[r²SCAN+rVV10] boron nitride/WTeSe bilayer: Eb = 17.0 meV/Å^2, interfacial distance = 3.48 Å, interface dipole energy = -0.157 eV
[r²SCAN+rVV10] LiYUSe₄ (Imma, no. 74): conduction-band effective mass = 4.70 m₀
[DFT (r2SCAN)] Pd₃Pt₂Sn₂ (C2/m, no. 12): DOS at the Fermi level (SOC included) = 0.37 per eV per atom
[r²SCAN+rVV10] technetium (10-10)/KDyS₂ (10-14) (remark: this method failed a lab check: work of separation): separation work = 1.88 J m⁻²
[DFT (r2SCAN)] double perovskite Ca₂AlTaO₆, (10-1) facet, outermost layer 2 O, subsurface O, from the bulk band edges: surface ionization potential (IP) = 6.91 eV
[r²SCAN+rVV10] C₇H₇CuINO₂ (P2₁/c, no. 14): modulus of rigidity = 7.3 GPa, E = 18.9 GPa, Poisson's coefficient ν = 0.29, density ρ = 2.56 g/cm^3, K = 13.5 GPa, universal anisotropy index (5G_V/GR + KV/KR − 6) = 1.9
[hybrid DFT (HSE06)] RbBeScS₃ (Cmcm, no. 63): calculated Eg = 3.12 eV
[DFT (r2SCAN)] SrCaZnSbAs (Cmc2₁, no. 36): na = 3.179, index of refraction for b-polarized light = 3.096, refractive index nc (E ∥ c) = 3.069
[r²SCAN with HSE06 band edges] IrAs₃ (iridium triarsenide) (Im-3, no. 204), N atom occupying an As lattice site (NAs) (remark: further charges may be stable): ZPL position for electron capture by a center of charge -1 = 0.55 eV, Franck–Condon shift for electron capture at charge -1 = 0.35 eV, mean phonon energy ħω for electron capture at q = -1 = 12 meV, lower-bound estimate of the Huang–Rhys parameter S for electron trapping in charge state -1 = 29.5, classical activation energy for non-radiative electron capture by a centre of charge -1 = 0.03 eV
[DFT (r2SCAN)] DyMo₆S₈ (R-3, no. 148): incompressibility = 97 GPa
[r²SCAN+rVV10 shifted to the HSE06 gap] C₂H₅BrN₆PbS (P2₁/c, no. 14): direct absorption onset at α = 1 μm⁻¹ = 4.07 eV, calculated E_onset − Eg = 0.02 eV, direct absorption onset at α = 10 μm⁻¹ = 4.25 eV, α at 589 nm (direct transitions only) = 0.00 per μm, ideal solar cell efficiency for a 0.5 μm thick absorber with direct absorption only = 0.0 %
[r²SCAN+rVV10] V₂O₅ (vanadia) (C2/m, no. 12): 46 component of the elastic stiffness tensor in Voigt notation = -0.4 GPa